RPBE predicts that CsGdZnTe3 in Cmcm (remark: in its own antiferromagnetic order) has a net magnetic moment of 0.00 μB per formula unit.
r2SCAN meta-GGA gives SrHfAs2 in R-3m a net magnetic moment of 0.00 μB per formula unit.
r2SCAN+rVV10 predicts that D019 MoCo3 (remark: other calculations of this phase find no net moment) has a net magnetic moment of 1.85 μB per formula unit.
r2SCAN meta-GGA gives NaYNi2F8 in I422 (remark: another spin order may be lower) a net magnetic moment of 4.00 μB per formula unit.
r2SCAN meta-GGA predicts that MgRhIrSi2 in P4/nmm has a net magnetic moment of 0.00 μB per formula unit.
DFT (PBEsol) gives YMn2GeC in Cmcm (remark: other calculations of this phase find no net moment) a net magnetic moment of 2.62 μB per formula unit.
r2SCAN+rVV10 predicts that Zn(OH)I in Cc has a net magnetic moment of 0.00 μB per formula unit.
r2SCAN+rVV10 gives Sr3Zn2Bi4 in C2/m a net magnetic moment of 0.00 μB per formula unit.
DFT (PBE) predicts that SrAuP in P63/mmc has a net magnetic moment of 0.00 μB per formula unit.
r2SCAN+rVV10 gives PbPoO3 in R3c a net magnetic moment of 0.00 μB per formula unit.
AM05 predicts that Mn4Rh4BiSb3 in P-43m (remark: another spin order may be lower) has a net magnetic moment of 13.18 μB per formula unit.
r2SCAN+rVV10 gives Rb3Cu5Se5 in C2221 a net magnetic moment of 0.00 μB per formula unit.